Computed values

r2SCAN, against HSE06's band edges run on Bi2ZrO5 (Pnma), interstitial O finished: acceptor charge transition level referenced to the VBM = 0.82 eV, deepest defect energy level (above the VBM or below the CBM, whichever is closer) = 0.82 eV
r2SCAN, against HSE06's band edges run on K2NaY2(AsO4)3 (I41/acd), Ca on Y's site finished: acceptor charge transition level referenced to the VBM = 1.58 eV, deepest defect energy level (above the VBM or below the CBM, whichever is closer) = 1.58 eV
r2SCAN+rVV10, against HSE06's band edges run on Bi2Br12CdMgZn (P312, No. 149), lead atom occupying a bismuth lattice site (PbBi) finished: acceptor charge transition level referenced to the VBM = 1.27 eV, deepest defect energy level (above the VBM or below the CBM, whichever is closer) = 1.27 eV, peak position of the acceptor luminescence band = 1.88 eV, classical capture barrier = 1.56 eV
r2SCAN+rVV10, against HSE06's band edges run on ZnBe2Te3 (Cc), Sb on Te's site finished: acceptor charge transition level referenced to the VBM = 0.59 eV, deepest defect energy level (above the VBM or below the CBM, whichever is closer) = 0.59 eV
r2SCAN, against HSE06's band edges run on Bi2Ge2O7 (I-42d, No. 122), calcium atom occupying a bismuth lattice site (CaBi) finished: acceptor charge transition level referenced to the VBM = 0.72 eV, deepest defect energy level (above the VBM or below the CBM, whichever is closer) = 0.72 eV
r2SCAN, against HSE06's band edges run on monoclinic Cu2S3Si (Cc, No. 9), titanium atom occupying a silicon lattice site (TiSi) finished: acceptor charge transition level referenced to the VBM = 1.64 eV, deepest defect energy level (above the VBM or below the CBM, whichever is closer) = 0.82 eV, photon energy ħω_max at the maximum of the defect emission band = 1.50 eV, classical capture barrier = 3.93 eV
r2SCAN, against HSE06's band edges run on GaPSZn (Pca2_1, No. 29), copper atom occupying a zinc lattice site (CuZn) finished: acceptor charge transition level referenced to the VBM = 0.87 eV, deepest defect energy level (above the VBM or below the CBM, whichever is closer) = 0.87 eV